DFT results

Within r2SCAN, YbZn2P2 (P-3m1) is found to have a CIELAB lightness L* of 64, an a* (CIELAB colour) of 2, a CIELAB b* of -8 and a CIE 1976 a,b chroma of 8.
Within r2SCAN, GaSn3Zr5 (P63/mcm) is found to have a CIELAB lightness L* of 75, an a* (CIELAB colour) of 0.00, a CIELAB b* of 4 and a CIE 1976 a,b chroma of 4.
Within r2SCAN, ScHf2 (C2/c) is found to have a CIELAB lightness L* of 78, an a* (CIELAB colour) of -4, a CIELAB b* of 0.00 and a CIE 1976 a,b chroma of 4.
Within r2SCAN, InPd2Ti2 (P4/mbm) is found to have a CIELAB lightness L* of 81, an a* (CIELAB colour) of -1, a CIELAB b* of 4 and a CIE 1976 a,b chroma of 4.